Simulation summary

Zr5Os4Ag (space group P4/mmm); r²SCAN; energy above hull: 25 meV/atom; cohesive energy: 6.88 eV/atom; states at Fermi level: 0.40 per eV per atom; unenhanced Sommerfeld coefficient: 9.5 mJ/(mol K²); density: 12.17 g/cm³; formation energy with spin-orbit coupling: -0.491 eV/atom
Y4AlGe4 (space group C2/m); r²SCAN; energy above hull: 8 meV/atom; cohesive energy: 4.84 eV/atom; states at Fermi level: 0.40 per eV per atom; unenhanced Sommerfeld coefficient: 8.55 mJ/(mol K²); density: 5.66 g/cm³
AuZnAl4 (space group P4/mmm); r²SCAN; energy above hull: 3 meV/atom; cohesive energy: 3.45 eV/atom; states at Fermi level: 0.22 per eV per atom; unenhanced Sommerfeld coefficient: 3.12 mJ/(mol K²); density: 5.81 g/cm³; formation energy with spin-orbit coupling: -0.262 eV/atom
Ca2Co2Rh3B4 (space group Fmmm); r²SCAN; energy above hull: 33 meV/atom; cohesive energy: 5.49 eV/atom; states at Fermi level: 0.38 per eV per atom; unenhanced Sommerfeld coefficient: 9.9 mJ/(mol K²); density: 6.59 g/cm³